First-principles data

According to DFT (PBEsol), orthorhombic Ir2RuFe6Ni3 (Cmmm, orthorhombic) (remark: another spin order may be lower) has a net moment of 17.14 μB/formula unit.